DFT results

hcp zinc metal [P63/mmc, No. 194], (0001) biaxial strain, ε = +1.2% by PBEsol => perpendicular strain ε_⊥ along the (0001) normal -1.478 %